Computed values

* YMnIn (Imma), transition: Néel: PBE force theorem force-theorem Weiss temperature -292 K
* chromium niobate (I4₁md), transition: Néel: PBE force theorem force-theorem Weiss temperature -41 K
* FeCoP (F4̄3m), transition: Curie: PBE force theorem force-theorem Weiss temperature 615 K, magnon bandwidth from the magnetic force theorem 763 meV, spin-wave stiffness constant (magnetic force theorem) 86 meV Å²
* sodium ferrite (Pna2₁), transition: Néel: PBE force theorem force-theorem Weiss temperature -1968 K, magnon bandwidth from the magnetic force theorem 330 meV, magnon velocity from the magnetic force theorem 99.3 km s⁻¹
* NaCr₅Se₈ (C2/m), transition: Curie: PBE force theorem force-theorem Weiss temperature 327 K, magnon bandwidth from the magnetic force theorem 88 meV, spin-wave stiffness constant (magnetic force theorem) 143 meV Å²
* Co₆Zn (R3̄), transition: Curie: LDA force theorem force-theorem Weiss temperature 1132 K, magnon bandwidth from the magnetic force theorem 561 meV, spin-wave stiffness constant (magnetic force theorem) 502 meV Å²